Calculated properties

Formula, Symmetry, Method, Longitudinal speed of sound in a polycrystal [km/s], Transverse speed of sound in a polycrystal [km/s], Elastic Debye temperature [K]
Cu₄SnPbTe₆, Cm, DFT-PBEsol, 3.375, 1.604, 176.0
spinel CdAl2O4, Fd-3m, DFT-PBEsol, 7.357, 3.664, 558.0